Simulation summary

We ran DFT-r2SCAN on Ru2N (space group Pnnm, no. 58) and found that its volume of the conventional unit cell is 68.97 Å³ and its number of atoms in the cell is 6.

We ran DFT-r2SCAN on ScTi4N5 (space group Immm) and found that its volume of the conventional unit cell is 196.0 Å³ and its number of formula units Z is 2.

We ran DFT-r2SCAN on ZnZrSc (space group I4mm, no. 107) and found that its volume of the conventional unit cell (6 atoms) is 121.9 Å³.

We ran DFT-r2SCAN on CsRbMg2Sb2 (space group P4mm) and found that its volume of the conventional unit cell is 214.1 Å³ and its number of formula units Z is 1.

When palladium ditelluride (space group Cmce, no. 64) is calculated with r²SCAN+rVV10, the volume of the conventional unit cell is 308.6 Å³, the number of formula units Z is 4 and the volume per atom is 25.72 Å³.

When AuIrBa2N (space group P4/mmm, no. 123) is calculated with DFT-r2SCAN, the volume of the conventional unit cell (5 atoms) is 125.6 Å³ and the volume per atom is 25.11 Å³.

When SrHSBr (space group P63mc) is calculated with PET-OMat-S (machine-learned potential), the volume of the conventional unit cell is 242.7 Å³ and the number of formula units Z is 2.

We ran DFT-HSE06 on Ti2HfO6 (space group Pbcn, no. 60) and found that its volume of the conventional unit cell is 374.8 Å³ and its number of formula units Z is 4.

We ran optB86b-vdW on Na2Ti3O7 (space group P21/m) and found that its volume of the conventional unit cell is 291.1 Å³, its number of formula units Z is 2 and its volume per atom is 12.13 Å³.

When Zn2Rb2OS2 (space group C2/m, no. 12) is calculated with DFT (LDA), the volume of the conventional unit cell is 288.4 Å³ and the number of atoms in the cell is 14.

We ran MACE-MPA-0 (machine-learned potential) on AlHf4C2Se (space group P-6m2, no. 187) and found that its volume of the conventional unit cell (Z = 1) is 131.3 Å³.

When BiYCu2O6 (space group R3, no. 146) is calculated with r²SCAN+rVV10 (remark: doubtful), the volume of the conventional unit cell (hexagonal axes, 30 atoms) is 331.2 Å³.

We ran DFT-PBE on Ta4PtB2 (space group Cmmm) and found that its volume of the conventional unit cell is 196.7 Å³ and its number of atoms in the cell is 14.

We ran r²SCAN+rVV10 on Ga2FeS5 (space group Pmn21, no. 31) and found that its volume of the conventional unit cell (16 atoms) is 325.3 Å³.

We ran BEEF-vdW on PtPdZrSi2 (space group I-4m2, no. 119) and found that its volume of the conventional unit cell (10 atoms) is 162.5 Å³ and its volume per atom is 16.25 Å³.

We ran DFT-PBEsol on Ag5LaS4 (space group C2/m, no. 12) and found that its volume of the conventional unit cell (Z = 2) is 420.5 Å³.

We ran DFT-r2SCAN on Ca3Ag2In (space group Cmmm) and found that its volume of the conventional unit cell is 313.3 Å³, its number of formula units Z is 2 and its volume per atom is 26.11 Å³.

We ran PET-OMat-S (machine-learned potential) on Na4H3F (space group P4/mmm, no. 123) and found that its volume of the conventional unit cell is 109.8 Å³ and its number of formula units Z is 1.

When LuAP (lutetium orthoaluminate) is calculated with r²SCAN+rVV10, the volume of the conventional unit cell (20 atoms) is 197.0 Å³ and the volume per atom is 9.850 Å³.

When Ni2Rb2Br3Cl3 (space group P63/mmc, no. 194) is calculated with r²SCAN+rVV10, the volume of the conventional unit cell is 514.6 Å³ and the number of formula units Z is 2.

We ran DFT-r2SCAN on Am2SiO7C (space group P-1, no. 2) and found that its volume of the conventional unit cell (Z = 2) is 269.5 Å³.

We ran HSEsol on AuCuRb2I6 (space group C2/m, no. 12) and found that its volume of the conventional unit cell (Z = 2) is 790.2 Å³.

We ran vdW-DF-cx on Zr2NTe2 (space group P-3m1, no. 164) and found that its volume of the conventional unit cell is 103.9 Å³, its number of formula units Z is 1 and its volume per atom is 20.79 Å³.

When Ga5NiDy (space group P4/mmm, no. 123) is calculated with DFT-r2SCAN, the volume of the conventional unit cell is 119.4 Å³, the number of formula units Z is 1 and the volume per atom is 17.06 Å³.

We ran DFT-PBEsol on Zn3SnO4 (space group Cm, no. 8) and found that its volume of the conventional unit cell is 420.6 Å³ and its number of formula units Z is 4.

When Cu5Mg7Ca (space group Imm2, no. 44) is calculated with DFT-r2SCAN, the volume of the conventional unit cell is 461.0 Å³ and the number of atoms in the cell is 26.

When copper cobalt tin selenide (space group C2, no. 5) is calculated with PET-OMat-S (machine-learned potential), the volume of the conventional unit cell is 371.5 Å³, the number of formula units Z is 2 and the volume per atom is 23.22 Å³.

When MgZn2La4 (space group R-3m, no. 166) is calculated with SG4, the volume of the conventional unit cell (hexagonal axes, Z = 3) is 590.5 Å³.

We ran DFT-r2SCAN on U2Cu4As5 (space group I4/mmm) and found that its volume of the conventional unit cell is 390.4 Å³ and its number of atoms in the cell is 22.

We ran DFT (LDA) on IrMoTi2 (space group Fm-3m, no. 225) and found that its volume of the conventional unit cell (16 atoms) is 229.8 Å³.

We ran vdW-DF-cx on cubic cesium lead trifluoride (space group Pm-3m, no. 221) and found that its volume of the conventional unit cell is 114.0 Å³ and its number of formula units Z is 1.

When NiAuIn (space group Imma) is calculated with MACE-MPA-0 (machine-learned potential), the volume of the conventional unit cell is 227.4 Å³ and the number of formula units Z is 4.